Computed values

1. Na2K4Rb6Cs2Si4Te3F24 (space group R-3m): r2SCAN cell volume (hexagonal axes, Z = 3) 2982 Å³
2. Pb3In2Mg3 (space group Immm): PET-OMAD-S (machine-learned potential) unit-cell volume 405.1 Å³, number of atoms in the cell 16
3. YB2C2 (space group I4/mcm): PBE unit cell volume (20 atoms) 205.4 Å³, volume per atom 10.27 Å³
4. HfTeO4 (space group Cmmm): MACE-MPA-0 (machine-learned potential) conventional cell volume 164.1 Å³, number of atoms in the cell 12